Calculated properties

Zn4CdO5 (No. 160) / GGA-PBE / cell volume (hexagonal axes): 396.9 Å³ / number of formula units Z: 3
Mn2SeTe (P2/m) / GGA-PBE / cell volume: 87.78 Å³ / number of formula units Z: 1
Na2SeS (No. 186) / OFR2 / cell volume (8 atoms): 181.6 Å³ / volume per atom: 22.70 Å³
perovskite MnRbF3 (No. 221) / GGA-PBEsol / cell volume (Z = 1): 75.38 Å³ / volume per atom: 15.08 Å³
In3La (No. 221) / rev-vdW-DF2 / cell volume: 107.9 Å³ / number of formula units Z: 1 / volume per atom: 26.98 Å³
Zr3HfO8 (R-3m) / revPBE / cell volume (hexagonal axes): 408.4 Å³ / number of atoms in the cell: 36
Th2Te2BrCl3 (No. 8) / r2SCAN+rVV10 / cell volume: 495.7 Å³ / number of atoms in the cell: 16 / volume per atom: 30.98 Å³
GaSbAs2 (No. 166) / r²SCAN / cell volume (hexagonal axes): 258.8 Å³ / number of atoms in the cell: 12
InPtTb (No. 189) / r²SCAN / cell volume (Z = 3): 195.8 Å³
FeAlP2O8 (No. 1) / r2SCAN+U / cell volume (Z = 1): 166.8 Å³
B2AsN (No. 115) / r²SCAN / cell volume (4 atoms): 38.26 Å³
RbYbSe2 (R-3m) / GGA-PBEsol (remark: doubtful: two programs disagree under PBEsol) / cell volume (hexagonal axes, Z = 3): 355.5 Å³
Heusler InZrPd2 / r2SCAN+D4 / cell volume (Z = 4): 283.0 Å³
AsTe (Fm-3m) / SCAN / cell volume (Z = 4): 200.9 Å³
Al2PAs (P3m1) / PET-OMat-S+D3(BJ) (machine-learned potential) / cell volume: 85.84 Å³ / number of formula units Z: 1
Nb2CaBaO6 (No. 225) / GGA-PBEsol / cell volume: 524.9 Å³ / number of atoms in the cell: 40
Mg4YTe6 (No. 164) / r²SCAN / cell volume (11 atoms): 379.6 Å³
InY2 (No. 194) / PBE+rVV10L / cell volume: 168.5 Å³ / number of atoms in the cell: 6
HfGeO4 (No. 115) / r²SCAN / cell volume (6 atoms): 62.83 Å³
L10 CuNi / DFT-LDA / cell volume (2 atoms): 20.70 Å³
NaSn2 (Fmmm) / GGA-PBEsol / cell volume (Z = 4): 323.9 Å³
NiPtCoFe (No. 47) / EAM (force field) / cell volume: 46.92 Å³ / number of atoms in the cell: 4 / volume per atom: 11.73 Å³
Mn3Si (No. 223) / GGA-PBEsol / cell volume: 84.87 Å³ / number of atoms in the cell: 8
PaTh2Ce3N6 (No. 12) / r²SCAN / cell volume: 400.3 Å³ / number of formula units Z: 2 / volume per atom: 16.68 Å³
Cu2SiSe3 (No. 9) / r²SCAN / cell volume: 496.3 Å³ / number of atoms in the cell: 24
Ba3CoTa2O9 (P-3m1) / r2SCAN+U / cell volume (15 atoms): 206.1 Å³ / volume per atom: 13.74 Å³
GeSi7 (Amm2) / GFN1-xTB (tight binding) / cell volume: 356.2 Å³ / number of formula units Z: 2 / volume per atom: 22.26 Å³
B2 AlCo / r2SCANh / cell volume: 23.16 Å³ / number of atoms in the cell: 2
ZnCdGe2P4 (No. 82) / HSE / cell volume: 340.5 Å³ / number of formula units Z: 2
AuBiS2 (P3m1) / GGA-PBEsol / cell volume (Z = 1): 104.1 Å³
Mn2S7 (No. 5) / GGA-PBE / cell volume (Z = 8): 1976 Å³ / volume per atom: 27.44 Å³
Cu7Ni (No. 139) / EAM (force field) / cell volume (Z = 2): 187.5 Å³ / volume per atom: 11.72 Å³